Computed values

We ran r2SCAN+rVV10 on glassy 34.2In2O3·38.9SnO2·16.1ZnO·10.7GeO2 (remark: a learned potential made the glass) and found that its high-frequency dielectric constant is 4.27 and its static dielectric constant (electronic + ionic) is 14.8.
We ran r2SCAN on tetragonal CoPt₅Cu₄ [P4/mmm] and found that its electric field gradient Vzz at Co is -7.03 ×10²¹ V/m², its Co quadrupolar asymmetry parameter ηQ is 0.00, its abs(CQ) for Co is 71.4 MHz and its highest Co NQR frequency is 15.3 MHz.
When Cs2KRuC6N6 [Fm-3m] is calculated with PBEsol+DMFT, the maximum PM-phase persistent d-shell moment is 0.768 Bohr magnetons and the max. instantaneous d moment is 1.523 Bohr magnetons.
When electrons in HfSnSi2O7 [C2] is calculated with HSE06 + spin-orbit coupling, the peak τ-scaled power factor σS²/τ at room temperature is 5.7 ×10¹⁰ W/(m K² s), the peak τ-scaled power factor σS²/τ at 600 K is 15 ×10¹⁰ W/(m K² s) and the peak τ-scaled power factor σS²/τ at 900 K is 25 ×10¹⁰ W/(m K² s).